DFT results

Task: estimate the r2SCAN with spin–orbit coupling result for holes in SrCaMgP2 (Cmc21).
Answer: highest power factor over relaxation time (300 K) 4.6 ×10¹⁰ W/(m K² s), highest power factor over relaxation time (600 K) 16 ×10¹⁰ W/(m K² s) and highest power factor over relaxation time (900 K) 28 ×10¹⁰ W/(m K² s)

Q: What does r2SCAN with spin–orbit coupling give for p-type carriers in alpha-GaF3 (remark: The holes are so heavy that they may hop rather than move in bands, which the calculation assumes)?
A: The highest power factor over relaxation time (300 K) is 22 ×10¹⁰ W/(m K² s), the highest power factor over relaxation time (600 K) is 23 ×10¹⁰ W/(m K² s) and the highest power factor over relaxation time (900 K) is 21 ×10¹⁰ W/(m K² s).

Q: What does r2SCAN with spin–orbit coupling give for electrons in SrLaAgSeS2 (Cmcm)?
A: The highest power factor over relaxation time (300 K) is 5.5 ×10¹⁰ W/(m K² s), the highest power factor over relaxation time (600 K) is 14 ×10¹⁰ W/(m K² s) and the highest power factor over relaxation time (900 K) is 23 ×10¹⁰ W/(m K² s).

Task: estimate the HSE06 with spin–orbit coupling result for electron transport in olivine-type Mg2SiS4.
Answer: highest power factor over relaxation time (600 K) 17 ×10¹⁰ W/(m K² s) and highest power factor over relaxation time (900 K) 31 ×10¹⁰ W/(m K² s)

Q: What does r2SCAN with spin–orbit coupling give for electrons in BiSb3Te3S3 (Cm) (remark: The undoped crystal's own electrons and holes change the coefficient by 10 μV/K or more up to 10¹⁹ per cm³ at 600 K and up to 10¹⁹ at 900 K, and the second set's often at heavier doping and lower temperature too. Those values hang on the gap, and on giving electrons and holes the same relaxation time. r2SCAN usually makes a gap too narrow. HSE06 gives these bands a gap of 0.27 eV)?
A: The highest power factor over relaxation time (300 K) is 4.1 ×10¹⁰ W/(m K² s), the highest power factor over relaxation time (600 K) is 15 ×10¹⁰ W/(m K² s) and the highest power factor over relaxation time (900 K) is 27 ×10¹⁰ W/(m K² s).

Q: What does HSE06 with spin–orbit coupling give for electron transport in AgYBaTe3 (Cmcm)?
A: The highest power factor over relaxation time (300 K) is 3.8 ×10¹⁰ W/(m K² s), the highest power factor over relaxation time (600 K) is 11 ×10¹⁰ W/(m K² s) and the highest power factor over relaxation time (900 K) is 19 ×10¹⁰ W/(m K² s).

Task: estimate the HSE06 with spin–orbit coupling result for holes in YN (P63/mmc).
Answer: highest power factor over relaxation time (with a coefficient of at least 100 microvolt per K, 300 K) 4.4 ×10¹⁰ W/(m K² s) and highest power factor over relaxation time (with a coefficient of at least 100 microvolt per K, 600 K) 17 ×10¹⁰ W/(m K² s)

Q: What does HSE06 with spin–orbit coupling give for p-type carriers in scheelite-type ZnCaF4 (remark: The holes are so heavy that they may hop rather than move in bands, which the calculation assumes)?
A: The highest power factor over relaxation time (300 K) is 16 ×10¹⁰ W/(m K² s), the highest power factor over relaxation time (600 K) is 17 ×10¹⁰ W/(m K² s) and the highest power factor over relaxation time (900 K) is 16 ×10¹⁰ W/(m K² s).

Q: What does r2SCAN with spin–orbit coupling give for holes in Ca3Te2Se (Immm)?
A: The highest power factor over relaxation time (with a coefficient of at least 100 microvolt per K, 300 K) is 3.1 ×10¹⁰ W/(m K² s).

Q: What does r2SCAN with spin–orbit coupling give for p-type carriers in ordered Ba1.5Sr0.5SiO4 (P-3m1)?
A: The highest power factor over relaxation time (300 K) is 15 ×10¹⁰ W/(m K² s), the highest power factor over relaxation time (600 K) is 20 ×10¹⁰ W/(m K² s) and the highest power factor over relaxation time (900 K) is 20 ×10¹⁰ W/(m K² s).

Q: What does HSE06 with spin–orbit coupling give for p-type carriers in Zr2ON2 (P1)?
A: The highest power factor over relaxation time (300 K) is 7.6 ×10¹⁰ W/(m K² s), the highest power factor over relaxation time (600 K) is 13 ×10¹⁰ W/(m K² s) and the highest power factor over relaxation time (900 K) is 15 ×10¹⁰ W/(m K² s).

Q: What does r2SCAN with spin–orbit coupling give for electron transport in Cd4KAs3 (R-3m) (remark: The undoped crystal's own electrons and holes change the coefficient by 10 μV/K or more up to 10¹⁹ per cm³ at 300 K, up to 10¹⁹ at 600 K and up to 10¹⁹ at 900 K, and the second set's often at heavier doping and lower temperature too. Those values hang on the gap, and on giving electrons and holes the same relaxation time. r2SCAN usually makes a gap too narrow)?
A: The highest power factor over relaxation time (300 K) is 4.1 ×10¹⁰ W/(m K² s), the highest power factor over relaxation time (600 K) is 14 ×10¹⁰ W/(m K² s) and the highest power factor over relaxation time (900 K) is 36 ×10¹⁰ W/(m K² s).